{"compound": "MgAl2S4 on In2Se3-tet", "method": "HSE06 with r2SCAN's spin-orbit shift", "calculated lower sheet's gap [eV]": 1.50, "calculated upper sheet's gap [eV]": 3.02}